First-principles data

PBE0 predicts that a nearest-neighbor C(N)–C(N) pair in beta-Si3N4 has a binding energy (positive if they attract) (C_N(0) + C_N(0) → C_N–C_N(0)) of 2.15 eV and a binding energy (positive if they attract) (C_N(-1) + C_N(-1) → C_N–C_N(-2)) of -0.52 eV.